With derived from first-order quasi-harmonic phonons in HSE06 (with r2SCAN's k-mesh correction), we obtain for Mg2CdO3 in P-3m1 a mismatch between 17 × 10⁻⁶/K and the mean linear thermal expansion at 300 K by HSE06 of 4.88 10⁻⁶/K.